DFT results

Ag2MgO2 [P41212] by DFT-r2SCAN -> cell volume V (20 atoms) 285.2 Å³
monoclinic CoRuAs2 [P2_1/m] by DFT-r2SCAN -> cell volume V (Z = 2) 114.5 Å³
rhombohedral S [R-3] by r2SCAN+D3(BJ) -> cell volume V (hexagonal axes) 416.0 Å³, number of atoms in the cell 18, volume per atom 23.11 Å³
monoclinic SrRu4O12 [P2/m] by DFT-r2SCAN -> cell volume V 246.3 Å³, number of formula units Z 1
cubic Rb [Im-3m] by r2SCANh -> cell volume V 191.0 Å³, number of atoms in the cell 2, volume per atom 95.51 Å³
cubic Sc2AgGa [Fm-3m] by MACE-MPA-0 (machine-learned potential) -> cell volume V (16 atoms) 315.8 Å³
monoclinic Rb4Te3Se [Pm] by DFT-r2SCAN -> cell volume V 310.9 Å³, number of formula units Z 1
rhombohedral SrHgO2 [R-3m] by r2SCAN+rVV10 -> cell volume V (hexagonal axes) 238.2 Å³, number of atoms in the cell 12
tetragonal HfHgGa2 [P4/mmm] by DFT-r2SCAN -> cell volume V 72.35 Å³, number of formula units Z 1
LiReO4 [P1] by DFT-r2SCAN -> cell volume V 200.8 Å³, number of atoms in the cell 12
orthorhombic ordered Hf0.25Zr0.75O2 [Pmm2] by MACE-MPA-0+D3(BJ) (machine-learned potential) -> cell volume V 312.0 Å³, number of atoms in the cell 24
Li2LaPuSe4 [P2/m] by r2SCAN+rVV10 -> cell volume V (Z = 1) 198.4 Å³